Computed values

When monoclinic intermetallic Mg8NiRh3 (C2/m, #12) is calculated with r²SCAN, the cell volume per atom is 16.9 Å^3/atom.

We ran PET-OMat-S (machine-learned potential) on Ge3STe2 (Cm) (remark: without LO-TO splitting) and found that its maximum zone-center phonon frequency (no LO-TO splitting) is 228 1/cm.

When tetragonal strontium gallium tantalum oxide (Sr2GaTaO6) (I4/m, #87) (at 600 kelvin) is calculated with r²SCAN, the volumetric heat capacity at constant volume is 3.17 MJ/(m³ K).

When orthorhombic thallium strontium cobalt oxide (TlSr2CoO5) (Cmc21, #36) is calculated with r2SCAN+U shifted to the HSE06 gap, the n (E ∥ a, λ = 589 nm) is 2.29, the refractive index at 589 nm for light polarized along b is 2.36 and the refractive index at 589 nm for light polarized along c is 2.25.

When orthorhombic barium manganese platinum oxide (Ba4Mn2PtO10) (Cmce, #64) is calculated with r2SCAN+U, the modulus of rigidity (G) is 51.4 GPa, the E is 133 GPa, the transverse contraction ratio is 0.29, the mass density is 6.86 g/cm³, the K is 105 GPa and the universal anisotropy factor A_U is 0.12.

We ran r2SCAN+rVV10 on monoclinic C10H12N2O5S (P21, #4) and found that its principal EFG component V_zz at the S site is 3.80 ×10²¹ V/m², its electric field gradient asymmetry η at the sulfur nucleus is 0.47, its absolute value of the nuclear quadrupole coupling constant of sulfur is 6.37 MHz and its highest-frequency S NQR line is 3.30 MHz.

We ran r2SCAN+rVV10 on GdYBr3 (C2/m) and found that its average electron effective mass is 1.60 m₀.

We ran r²SCAN on rhombohedral copper cobalt sulfide (Cu3Co3S8) (R-3m, #166) and found that its real part of the dielectric function at 633 nm is 7.1 and its imaginary part of the dielectric function at 633 nm is 14.

When rhombohedral zirconium niobium carbide (ZrNb3C4) (R-3m, #166) is calculated with r²SCAN, the superconducting pairing gap is 2.2 meV, the relative spread of the superconducting gap is 31 %, the London length λ_L is 49 nm, the superconducting coherence length is 32 nm, the electronic specific heat coefficient γ including electron-phonon enhancement is 12 mJ/(K² mol of formula units) and the density of states at the Fermi level for both spins is 0.33 per eV per atom.

We ran r2SCAN with spin–orbit coupling on tetragonal Ba3BeN2O (P4/mmm, #123) and found that its valence-band spin splitting Δ_v is 0.00 meV, its α (VB spin splitting) is 0.00 eV Å, its SOC-induced conduction-band spin splitting is 0.00 meV and its CB spin-splitting coefficient α is 0.00 eV Å.

When KBC (P-6m2) is calculated with r²SCAN, the ΔE_f is 0.12 eV per atom.

We ran r2SCAN+rVV10 on a film of cubic HfO2(111) on tetragonal HgI2(001) and found that its separation work is 0.28 J m⁻², its minimum distance across the interface d_min is 3.01 angstrom and its interface dipole potential is 0.33 eV.

When hexagonal copper arsenide (CuAs) (P63/mmc, #194) is calculated with r²SCAN, the 3d orbital population per Cu atom (occupied states) is 9.6, the occupied Cu 3d band centre relative to E_F is -3.72 eV, the 4s orbital population per As atom (occupied states) is 1.8, the occupied As 4s band centre relative to E_F is -11.12 eV, the 4p orbital population per As atom (occupied states) is 3.7 and the occupied As 4p band centre relative to E_F is -3.80 eV.

When monoclinic silver oxide (Ag3O) (P21/m, #11) is calculated with r²SCAN, the worst-axis ρ_0λ is 85.7 ×10⁻¹⁶ Ω m².

When orthorhombic lithium silver sulfide (LiAgS) (Cmme, #67) is calculated with r2SCAN with spin–orbit coupling, the valence-band spin splitting Δ_v is 0.00 meV, the α (VB spin splitting) is 0.00 eV Å, the SOC-induced conduction-band spin splitting is 0.00 meV and the CB spin-splitting coefficient α is 0.00 eV Å.

When Pm on Li's site in LiH (Fm-3m) is calculated with r2SCAN with HSE06 band edges, the 0–0 transition energy for hole capture starting from charge state +1 is 2.58 eV, the relaxation energy for hole capture in charge state +1 is 0.75 eV, the mean phonon energy of the q → q + 1 hole-capture transition with q = +1 is 123 meV, the classical barrier ΔE_b for non-radiative hole capture in the +1 charge state is 1.10 eV, the luminescence peak if a centre of charge +1 captures a hole radiatively is 1.82 eV and the spectral width of the emission at T = 300 K (h⁺ capture, initial q = +1) is 0.72 eV.

When K4Ac3BiO8 (R-3m) is calculated with r²SCAN, the hull distance is 53 meV atom⁻¹, the cohesive energy E_c is 4.87 eV per atom, the mass density is 6.28 g/cm³ and the ΔE_f with SOC is -2.402 eV per atom.

We ran r²SCAN on CsMg3ZnP3 (Pmm2) and found that its VB1–VB2 splitting is 0.00 eV.

We ran r²SCAN on cubic intermetallic MgTiNi4 (F-43m, #216) and found that its electron-phonon resistivity at 300 K is 30.6 μΩ-cm.

When wurtzite-stannite Cu2MgSe4Si is calculated with r²SCAN, the highest LO frequency of the IR-active modes is 433 1/cm.

When rhombohedral AlB6N4P3 (R3m, #160) (biaxial ε_∥ = -1.5%, (0001) plane) is calculated with r²SCAN, the strain along the (0001) plane normal is 0.422 %.

We ran r²SCAN on tetragonal lanthanum copper arsenide (LaCuAs2) (I4/mmm, #139) and found that its density of states at the Fermi level is 0.22 per eV per atom.

We ran r²SCAN on orthorhombic intermetallic WRu2Ir (Cmcm, #63) and found that its intraband plasma frequency is 4.78 eV, its v_F,rms is 4.31 ×10⁵ m/s, its interconnect figure of merit ρλ is 10.8 ×10⁻¹⁶ Ω m², its minimum unscreened plasma frequency is 4.75 eV, its Drude plasma energy (maximum over directions) is 4.84 eV and its ρλ product along the best axis is 10.3 ×10⁻¹⁶ Ω m².

We ran r2SCAN+rVV10 on Im-3m Ra(100) on P41212 SiO2(001) and found that its minimum distance across the interface d_min is 2.66 angstrom and its interface dipole potential is -2.14 eV.